- Sc2Mo3Si4 in Pnma: r2SCAN meta-GGA E_above_hull 0.0 meV per atom, cohesive energy (E_coh) 5.59 eV atom⁻¹, N(EF) 0.26 per eV per atom, Sommerfeld parameter γ from the bare DOS at EF 5.49 mJ/(mol K²), density 5.82 g/cm^3
- Zr₆C₄P in #63: r2SCAN meta-GGA E_above_hull 0.0 meV per atom, cohesive energy (E_coh) 7.28 eV atom⁻¹, N(EF) 0.18 per eV per atom, Sommerfeld parameter γ from the bare DOS at EF 4.7 mJ/(mol K²), density 6.36 g/cm^3